First-principles data

We ran r2SCAN+rVV10 on Zn2MnO3 in Cmc21 (partner: Pt(111), face: (1 1 0)) and found that its DFT (r2SCAN+rVV10) work of adhesion to the platinum (111) surface is 2.11 J/m2.